DFT results

Fe5Co2 (C2/m) by EAM (force field) -> unit cell volume (14 atoms) 161.1 Å³, volume per atom 11.51 Å³
TaNbAsP (Cm) by PET-MAD-S 1.6 (machine-learned potential) -> unit cell volume 266.4 Å³, number of atoms in the cell 16
HgNO3 (C2/m) by r2SCAN+rVV10 -> unit cell volume (20 atoms) 303.2 Å³, volume per atom 15.16 Å³
Y2ZnSn (P21/m) by r2SCAN+D3(BJ)-ATM -> unit cell volume (Z = 2) 204.0 Å³
Rb4PI (R-3m) by PBEsol -> unit cell volume (hexagonal axes, Z = 3) 873.9 Å³
Sr2AuSb (Fm-3m) by PBEsol -> unit cell volume (16 atoms) 467.8 Å³
Ni3GeTe2 (P63/mmc) by r2SCAN+D3(BJ) -> unit cell volume 214.4 Å³, number of atoms in the cell 12
CuCrP2Se6 (C2/c) by r2SCAN+rVV10 -> unit cell volume 887.2 Å³, number of formula units Z 4, volume per atom 22.18 Å³
Ni2C (P63/mmc) by r2SCAN -> unit cell volume (6 atoms) 54.36 Å³
Ru4RhCoAl6 (P4mm) by PET-OMat-S (machine-learned potential) -> unit cell volume (12 atoms) 159.0 Å³
LaCu2B2C (I4/mmm) by r2SCAN -> unit cell volume 150.7 Å³, number of formula units Z 2, volume per atom 12.56 Å³
SiGe (I-4m2) by PBE -> unit cell volume 270.3 Å³, number of formula units Z 6, volume per atom 22.53 Å³
Cs2SnSbAs (C2/m) by r2SCAN -> unit cell volume (20 atoms) 882.6 Å³
SnCd2Zn2Te5 (R3m) by PBEsol+U -> unit cell volume (hexagonal axes, Z = 3) 994.8 Å³
Ti2TaCo3Ge3 (Amm2) by PET-OMat-S (machine-learned potential) -> unit cell volume (18 atoms) 250.2 Å³
cubic WO3 by PET-OMAD-S (machine-learned potential) -> unit cell volume (4 atoms) 55.13 Å³
TiPdGe (P-62m) by MACE-MPA-0 (machine-learned potential) -> unit cell volume 142.0 Å³, number of atoms in the cell 9, volume per atom 15.77 Å³
B2NAs (P-4m2) by PET-OMat-S (machine-learned potential) -> unit cell volume 38.94 Å³, number of formula units Z 1
CSi11 (Cm) by GFN1-xTB (tight binding) -> unit cell volume 476.5 Å³, number of formula units Z 2
BeMoO4 (F-43m) by PET-OMat-S (machine-learned potential) -> unit cell volume (Z = 4) 480.0 Å³
Ba5Sr2 (R-3m) by r2SCAN+D4 -> unit cell volume (hexagonal axes) 1291 Å³, number of atoms in the cell 21, volume per atom 61.46 Å³
rutile-type ZrO2 (P42/mnm) by PBEsol -> unit cell volume 76.40 Å³, number of atoms in the cell 6
Ti4NbGa3 (I4/mcm) by PBEsol -> unit cell volume 510.5 Å³, number of formula units Z 4
Sr2Au2Bi (Cmmm) by PBEsol -> unit cell volume 274.2 Å³, number of formula units Z 2, volume per atom 27.42 Å³
NaNi2(SeO4)2(OH)·H2O (Cm) by r2SCAN+U -> unit cell volume 378.4 Å³, number of atoms in the cell 36
La5PS4 (I4/mmm) by r2SCAN+rVV10 -> unit cell volume 514.2 Å³, number of formula units Z 2
ZnInIO6 (P321) by r2SCAN+rVV10 -> unit cell volume 312.9 Å³, number of formula units Z 3
full-Heusler Co2MnSi by optB86b-vdW -> unit cell volume 175.4 Å³, number of atoms in the cell 16, volume per atom 10.96 Å³
Na2LaSbTe3S (Pm) by rVV10 -> unit cell volume 253.5 Å³, number of formula units Z 1
Na2CuSbS4 (Amm2) by PBEsol -> unit cell volume (Z = 2) 396.7 Å³
Mg4Pd3In (P4/mmm) by r2SCAN+D3(BJ) -> unit cell volume 133.4 Å³, number of atoms in the cell 8
CdZn3TeSSe2 (Amm2) by HSE06 -> unit cell volume 402.9 Å³, number of formula units Z 2